DFT results

Task: estimate the OFR2 result for Nb₆IrSn intermetallic (space group Pm3̄, #200).
Answer: unit cell volume 139.8 Å³ and number of atoms in the cell 8